When LiPaPd6 (P4/mmm) is calculated with r²SCAN, the lowest Drude plasma frequency in any crystal direction is 3.24 eV, the largest plasma energy ħω_p along any direction is 3.85 eV, the ω$_p$ (E ∥ a) is 3.85 eV, the b-axis plasma energy ħω_p is 3.85 eV, the ω$_p$ (E ∥ c) is 3.24 eV and the rms Fermi velocity is 5.24 10⁵ m/s.